- LaAsO₄ (lanthanum arsenate) in I4₁/a, Cl replacing O (Cl_O), at the allowed chemical potentials that minimize its formation energy: r2SCAN with HSE06 band edges E_f(q = +1, E_F = E_VBM) -1.00 eV, E_f(q = 0, E_F = E_VBM) 3.28 eV, E_f(q = -1, E_F = E_VBM) 7.02 eV
- YCuTe2 in P3m1, N on Te's site, site 1b at 1/3 2/3 0.75, in the growth that favours it most: r2SCAN+rVV10 with HSE06 band edges E_f(q = 0, E_F = E_VBM) 1.67 eV, E_f(q = -1, E_F = E_VBM) 1.69 eV
- Cs₄Mg₃H₁₀ in Cmce, interstitial Li atom (Liᵢ), assuming phase equilibrium with the bulk decomposition products: r2SCAN with HSE06 band edges (remark: further charges may be stable) E_f(q = +1, E_F = E_VBM) -1.91 eV
- CaAgSb in Pnma, Sn on Sb's site, in the growth that favours it most: r2SCAN with HSE06 band edges E_f(q = 0, E_F = E_VBM) 0.11 eV, E_f(q = -1, E_F = E_VBM) 0.11 eV
- Tm₄O₄(BO₃)Cl in P2₁/c, Mg replacing Tm (Mg_Tm), site 4e, (x, y, z) = (0.32, 0.61, 0.78), μ limit with the lowest defect E_form: r2SCAN with HSE06 band edges (remark: further charges may be stable) E_f(q = +2, E_F = E_VBM) 0.74 eV, E_f(q = +1, E_F = E_VBM) 1.30 eV, E_f(q = 0, E_F = E_VBM) 1.85 eV, E_f(q = -1, E_F = E_VBM) 3.37 eV
- ordered Cd₀.₅Zn₀.₅GeP₂ in I4̄, antisite Zn on the Cd sublattice (Zn_Cd), at the allowed chemical potentials that minimize its formation energy: r2SCAN with HSE06 band edges E_f(q = 0, E_F = E_VBM) -0.03 eV
- Ti₂O(PO₄)₂ in P1̄, Al replacing Ti (Al_Ti), 2i site at (0.14, 0.38, 0.31), under the growth conditions most favorable for the defect: r2SCAN with HSE06 band edges (remark: further charges may be stable) E_f(q = +1, E_F = E_VBM) 1.63 eV, E_f(q = -1, E_F = E_VBM) 2.94 eV
- Mg₂Si (magnesium silicide) in Fm3̄m, B replacing Si (B_Si), at the allowed chemical potentials that minimize its formation energy: r2SCAN with HSE06 band edges E_f(q = -1, E_F = E_VBM) 1.69 eV
- monoclinic gallium(III) sulfide, antisite S on the Ga sublattice (S_Ga), 4a site (0, 0.07, 0), most favorable growth conditions for the defect: r2SCAN with HSE06 band edges (remark: further charges may be stable) E_f(q = +3, E_F = E_VBM) 1.60 eV, E_f(q = +2, E_F = E_VBM) 1.55 eV, E_f(q = 0, E_F = E_VBM) 1.99 eV, E_f(q = -1, E_F = E_VBM) 2.99 eV, E_f(q = -2, E_F = E_VBM) 5.14 eV, E_f(q = -3, E_F = E_VBM) 7.15 eV
- corundum-type In2O3 in R-3c, interstitial In, in the growth that favours it most: r2SCAN with HSE06 band edges (remark: further charges may be stable) E_f(q = +3, E_F = E_VBM) -5.10 eV, E_f(q = +2, E_F = E_VBM) -2.53 eV, E_f(q = 0, E_F = E_VBM) 2.85 eV
- AgCd₂AlTe₄ in I4̄2m, Cd vacancy (V_Cd), at the allowed chemical potentials that minimize its formation energy: r2SCAN+rVV10 with HSE06 band edges (remark: further charges may be stable) E_f(q = +3, E_F = E_VBM) 2.43 eV, E_f(q = +2, E_F = E_VBM) 2.22 eV, E_f(q = +1, E_F = E_VBM) 2.06 eV, E_f(q = 0, E_F = E_VBM) 1.88 eV, E_f(q = -1, E_F = E_VBM) 2.09 eV, E_f(q = -2, E_F = E_VBM) 2.49 eV
- Y2ZnO4 in C2/m, Cl on O's site, site 4i at 0.3 0 0.93, in the growth that favours it most: r2SCAN with HSE06 band edges E_f(q = +1, E_F = E_VBM) -1.65 eV, E_f(q = 0, E_F = E_VBM) 1.58 eV, E_f(q = -1, E_F = E_VBM) 3.97 eV